Within r2SCAN meta-GGA, the nickel copper silicide Ni2CuSi (I4/mmm, tetragonal) is found to have a volume of the conventional unit cell (Z = 2) of 85.78 Å³ and a volume per atom of 10.72 Å³. MgAs2O4 (P4_2/mbc, tetragonal) was studied in r²SCAN+U, where its volume of the conventional unit cell (Z = 4) equals 392.0 Å³ and its volume per atom equals 14.00 Å³. Within r2SCAN meta-GGA, the strontium manganese hafnium oxide SrMnHf2O6 (Pmc2_1, orthorhombic) is found to have a volume of the conventional unit cell (20 atoms) of 261.2 Å³ and a volume per atom of 13.06 Å³. Within HSE06 hybrid DFT, intermetallic TiNb4 (C2/m, monoclinic) is found to have a volume of the conventional unit cell of 176.7 Å³, a number of formula units Z of 2 and a volume per atom of 17.67 Å³. the cesium palladium fluoride Cs3PdF5 (P4/mbm, tetragonal) was studied in r²SCAN+rVV10, where its volume of the conventional unit cell (18 atoms) equals 397.6 Å³. intermetallic TaMoNiAl (F-43m, cubic) was studied in MACE-MPA-0 (machine-learned potential), where its volume of the conventional unit cell equals 233.2 Å³ and its number of atoms in the cell equals 16. AlB2As3 (P3m1, trigonal) was studied in DFT-LDA, where its volume of the conventional unit cell equals 196.8 Å³ and its number of atoms in the cell equals 12. Within rVV10, Zr2SSe2Te (P3m1) is found to have a volume of the conventional unit cell (6 atoms) of 160.1 Å³ and a volume per atom of 26.69 Å³. Within DFT (PBEsol), the palladium tin antimonide PdSnSb (F-43m, cubic) is found to have a volume of the conventional unit cell of 274.4 Å³ and a number of formula units Z of 4. Within DFT (PBEsol), the lanthanum nickel germanide LaNi2Ge2 (I4/mmm, tetragonal) is found to have a volume of the conventional unit cell (Z = 2) of 168.8 Å³ and a volume per atom of 16.88 Å³. Within PET-OMat-S (machine-learned potential), CaPtP (P-6m2) is found to have a volume of the conventional unit cell (Z = 1) of 60.92 Å³. Within rev-vdW-DF2, Ge2Sc2S5 (P-3m1, trigonal) is found to have a volume of the conventional unit cell (Z = 1) of 185.8 Å³ and a volume per atom of 20.65 Å³. Within DFT (PBE), θ-TaN (P-6m2) is found to have a volume of the conventional unit cell (Z = 1) of 21.64 Å³. Within PET-OMat-S (machine-learned potential), the hafnium iron nitride Hf2FeN (P6_3/mmc, hexagonal) is found to have a volume of the conventional unit cell of 115.3 Å³, a number of atoms in the cell of 8 and a volume per atom of 14.41 Å³. the calcium chromium fluoride CaCrF4 (Fddd, orthorhombic) was studied in r²SCAN+U, where its volume of the conventional unit cell equals 625.4 Å³ and its number of formula units Z equals 8. Within r²SCAN+rVV10, Ge5As2Te8 (P-3m1) is found to have a volume of the conventional unit cell of 402.6 Å³, a number of atoms in the cell of 15 and a volume per atom of 26.84 Å³. the mercury barium cobalt oxide HgBa2CoO4 (P4/mmm, tetragonal) was studied in DFT (PBEsol), where its volume of the conventional unit cell equals 139.2 Å³ and its number of formula units Z equals 1. Li3YSc2Se6 (C2/m) was studied in r2SCAN meta-GGA, where its volume of the conventional unit cell equals 516.2 Å³ and its number of formula units Z equals 2. MgLaZn (P-62m) was studied in PET-OMat-S (machine-learned potential), where its volume of the conventional unit cell (9 atoms) equals 230.6 Å³. the tin germanide Sn3Ge5 (Pm, monoclinic) was studied in r2SCAN meta-GGA, where its volume of the conventional unit cell equals 437.3 Å³ and its number of formula units Z equals 2. Within HSE06 hybrid DFT, the barium iron carbide BaFe2C2 (I4/mmm, tetragonal) is found to have a volume of the conventional unit cell (10 atoms) of 136.4 Å³. Within PBEsol+D4, cubic ceria is found to have a volume of the conventional unit cell of 155.7 Å³ and a number of atoms in the cell of 12. intermetallic PtCu5 (P2/m, monoclinic) was studied in PET-OMat-S (machine-learned potential), where its volume of the conventional unit cell (6 atoms) equals 75.13 Å³. Within HSE06 hybrid DFT, the potassium barium titanium oxide KBaTi2O6 (Fm-3m, cubic) is found to have a volume of the conventional unit cell (Z = 4) of 493.4 Å³. Cu2RhSiTe4 (I-42m, tetragonal) was studied in HSE06 hybrid DFT, where its volume of the conventional unit cell equals 423.5 Å³, its number of atoms in the cell equals 16 and its volume per atom equals 26.47 Å³. Within MACE-MPA-0 (machine-learned potential), SnGe2SiO8 (Pmmm, orthorhombic) is found to have a volume of the conventional unit cell of 120.3 Å³, a number of formula units Z of 1 and a volume per atom of 10.03 Å³. the magnesium vanadium oxide MgV3O6 (P1, triclinic) was studied in r²SCAN+U, where its volume of the conventional unit cell equals 112.1 Å³, its number of atoms in the cell equals 10 and its volume per atom equals 11.21 Å³. Within r²SCAN+U, Ni2IrO5 (C2/m) is found to have a volume of the conventional unit cell of 178.6 Å³ and a number of atoms in the cell of 16. Within r²SCAN+D3(BJ), LuAlCl6 (C2) is found to have a volume of the conventional unit cell (16 atoms) of 402.1 Å³. intermetallic YPt2Zn3 (P6/mmm, hexagonal) was studied in r2SCAN meta-GGA, where its volume of the conventional unit cell equals 102.0 Å³ and its number of formula units Z equals 1. intermetallic BaCdZnBi2 (Cmc2_1, orthorhombic) was studied in DFT (PBEsol), where its volume of the conventional unit cell (20 atoms) equals 613.7 Å³. Within CHGNet 0.3.0 (machine-learned potential), L12 PtAu3 is found to have a volume of the conventional unit cell of 69.76 Å³ and a number of formula units Z of 1.